Simulation summary

| Formula | Symmetry | Functional | Remark | Reaction energy for loss of bromine as a solid [eV per atom] |
|---|---|---|---|---|
| trigonal Br6MgZr2 | P-3m1 | r²SCAN+rVV10 | the crystal is unstable | 2.08 |